{"compound": "Si2GeSn", "space_group": "P3m1", "method": "PET-OMAD-S (machine-learned potential)", "unit cell volume [Å³]": 95.58, "number of formula units Z": 1}
{"compound": "rubidium lithium magnesium fluoride (Rb₃Li₂MgF₉)", "space_group": "P3̄m1, No. 164", "method": "r²SCAN", "unit cell volume (Z = 1) [Å³]": 206.4}
{"compound": "cubic vanadium monocarbide", "method": "GFN1-xTB (tight binding)", "unit cell volume (Z = 4) [Å³]": 70.34}
{"compound": "barium lead tin oxide (BaPbSn₂O₆)", "space_group": "P4/mmm, No. 123", "method": "SevenNet-0 (machine-learned potential)", "unit cell volume (10 atoms) [Å³]": 143.8}